Computed values

Calculations on NaAg2TaS4 (I-42m) with r2SCAN+rVV10 yield a mean Bader basin volume (Na) of 10.3 Å³, a mean Bader basin volume (Ag) of 22.5 Å³, a mean Bader basin volume (Ta) of 14.8 Å³ and a mean Bader basin volume (S) of 30.8 Å³.
Calculations on intermetallic CrAl8 (I4/mmm) with TASK yield a magnetic moment of 0.37 μB/atom.
With DFT (r2SCAN), we obtain for PbSi3CGe3 (Pmm2) (+3.6% biaxial strain in the (100) plane) a volume of 21.5 Å³/atom.
With DFT (r2SCAN), we obtain for YWO4Br (P-1) a mean Bader charge (Y) of 2.30 e, a mean Bader charge (W) of 3.01 e, a mean Bader charge (O) of -1.15 e and a mean Bader charge (Br) of -0.72 e.
With DFT (r2SCAN), we obtain for the magnesium palladium silicide Mg2PdSi2 (P4/mbm) a reflectance (450 nm) of 53 %, a reflectance (550 nm) of 52 %, a reflectance (633 nm) of 50 % and a reflectance (650 nm) of 50 %.
With r2SCAN with HSE06 band edges, we obtain for the point defect Bi_Rb in rubidium bismuth chromium oxide RbBiCr4O14 (P21/c) (host decomposition products as atomic reservoirs) (remark: further charges may be stable) a formation energy with Fermi level in mid gap of 0.41 eV.
With DFT (r2SCAN), we obtain for intermetallic Pd2Cu (P63/mmc) a mean Bader basin volume (Pd) of 15.5 Å³ and a mean Bader basin volume (Cu) of 11.0 Å³.
Calculations on Ti2AlC(0001) (P63/mmc)/In4Sn3O12(001) (P-1) with r2SCAN+rVV10 (remark: this method failed a lab check: work of separation) yield a work of separation of 4.91 J/m².